Calculated properties

- ZnAgKAs4 (space group I-4m2, No. 119): r²SCAN+rVV10 net moment 0.00 μB per atom
- Bi2AgAc (space group I4/mmm, No. 139): r2SCAN net moment 0.00 μB per atom
- Hf2RbSbS3 (space group Pm, No. 6): PBE net moment 0.00 μB per atom
- Cu3Mg2Gd (space group P4/nmm, No. 129): r2SCAN net moment 0.00 μB per atom
- TlMgGd (space group P-62m, No. 189): r2SCAN net moment 0.78 μB per atom
- Ti2GeC MAX phase: PBEsol net moment 0.00 μB per atom
- NaI (space group Fm-3m, No. 225): r²SCAN+rVV10 net moment 0.00 μB per atom
- CaScO4B (space group P2_1/m, No. 11): r2SCAN net moment 0.00 μB per atom
- LiOH (space group I4_1/acd, No. 142): HSE06 net moment 0.00 μB per atom
- Rb2NO2Cl (space group Cm, No. 8): HSE06+D3 net moment 0.00 μB per atom
- AlNiTh (space group P-62m, No. 189): r2SCAN net moment 0.00 μB per atom
- Mg5Pu7B6 (space group P31m, No. 157): PBE net moment 0.00 μB per atom
- ordered MgAl2Te1.5S2.5 (space group P1, No. 1): r2SCAN net moment 0.00 μB per atom
- PaLiN2 (space group R-3m, No. 166): rev-vdW-DF2 net moment 0.00 μB per atom
- Re47Zr (space group P-62m, No. 189): r2SCAN net moment 0.00 μB per atom
- LiAgNiF6 (space group P42nm): r²SCANh net moment 0.00 μB per atom